Simulation summary

Calculations on Sr3MgIrO6 (R-3c) with r2SCAN (remark: without LO-TO splitting) yield a highest zone-center phonon of 660 cm-1. Calculations on PdNiCaAs2 (I-4m2) with r2SCAN yield a field gradient Vzz (Ca) of -0.55 ×10²¹ V/m², a field gradient's asymmetry (Ca) of 0.00, a quadrupole coupling size (Ca) of 0.546 MHz, a highest NQR line (Ca) of 0.117 MHz, a field gradient Vzz (Ni) of 1.28 ×10²¹ V/m² and a field gradient's asymmetry (Ni) of 0.00. Calculations on Au2SrO4 (I41/a) with r2SCAN yield a vibrational free energy (50 K) of 60 meV/atom, a vibrational free energy (100 K) of 58 meV/atom, a vibrational free energy (200 K) of 46 meV/atom, a vibrational free energy (298 K) of 26 meV/atom, a vibrational free energy (600 K) of -72 meV/atom and a vibrational free energy (1000 K) of -258 meV/atom. Calculations on AlZn2Cu4Sc (R-3m) with r2SCAN yield an electrons per atom (filled shells, Al 3p) of 3.0 and a band centre from the Fermi level (filled shells, Al 3p) of -4.17 eV. Calculations on HfAg3NaS4 (Ima2) with PBEsol yield a volume of 24 Å³/atom. Calculations on NaAg2YF6 (C2/m) with r2SCAN yield a nearest neighbours (Y–F) of 2.17 Å, a nearest neighbours (Na–F) of 2.24 Å and a nearest neighbours (Ag–F) of 2.28 Å. Calculations on Co2ZnCaF8 (Cmmm) (300 K) with r2SCAN+U yield a lattice thermal conductivity within one 100 nm grain (a) of 3.3 W/(m K), a lattice thermal conductivity within one 100 nm grain (b) of 2.6 W/(m K) and a lattice thermal conductivity within one 100 nm grain (c) of 4.2 W/(m K). Calculations on a cubic FeCo(110)/cubic Al(110) junction with r2SCAN+rVV10 yield a work of separation of 3.64 J/m², a shortest distance across of 2.40 Å and a contact potential of 0.833 eV. With r2SCAN, we obtain for Pt3Fe2Mo (P4/mmm) a formation energy of -0.3 eV/atom. Calculations on the (001) face of RuHoSi (Pnma) (Ho termination above Si) with r2SCAN yield an outer atoms move out from slab middle (Ho) of -0.05 Å. Calculations on ZnCaSrSbP (Cmc21) with r2SCAN + SOC (remark: The undoped crystal's own electrons and holes change the coefficient by 10 μV/K or more up to 10¹⁸ per cm³ at 600 K and up to 10¹⁹ at 900 K, and the second set's often at heavier doping and lower temperature too. Those values hang on the gap, and on giving electrons and holes the same relaxation time. r2SCAN usually makes a gap too narrow. HSE06 gives these bands a gap of 0.61 eV) yield a undoped conductivity over relaxation time (c, 300 K) of 0.0022 ×10¹⁸ per Ω m s, a undoped conductivity over relaxation time (c, 600 K) of 0.14 ×10¹⁸ per Ω m s and a undoped conductivity over relaxation time (c, 900 K) of 0.66 ×10¹⁸ per Ω m s. With r2SCAN+D3(BJ)-ATM, we obtain for the (11-20) face of Sr3SSe2 (P-3m1) (6.5 Å thin film) a calculated smallest direct gap of 1.644 eV. With r2SCAN, we obtain for GaAu2Cu2 (Cmc21) an electrons per atom (filled shells, Cu 3d) of 9.8, a band centre from the Fermi level (filled shells, Cu 3d) of -2.88 eV, an electrons per atom (filled shells, Au 5d) of 9.7, a band centre from the Fermi level (filled shells, Au 5d) of -5.07 eV, an electrons per atom (filled shells, Ga 4s) of 1.4 and a band centre from the Fermi level (filled shells, Ga 4s) of -6.85 eV. Calculations on an O interstitial (O_i) in scheelite-type HfGeO4 (in the growth regime where the defect forms most readily) with r2SCAN with HSE06 band edges yield a formation energy with Fermi level at valence band top (charge +2) of 1.85 eV, a formation energy with Fermi level at valence band top (charge +1) of 2.51 eV, a formation energy with Fermi level at valence band top (charge 0) of 3.55 eV, a formation energy with Fermi level at valence band top (charge -1) of 7.04 eV and a formation energy with Fermi level at valence band top (charge -2) of 9.31 eV. With revPBE+D3, we obtain for MAX-phase Ti2GeC an isotropic shear modulus of 126 GPa, an isotropic Young's modulus of 306 GPa, an isotropic Poisson's ratio of 0.211, an elastic constant C11 of 323 GPa, an elastic constant C12 of 85.7 GPa and an elastic constant C13 of 110 GPa. Calculations on the (11-20) surface of CoAgCu2 (R3m) (3.9 Å film) with HSE06 (remark: doubtful: it includes the strain energy of another functional's geometry) yield a surface energy of 1.2 J/m2.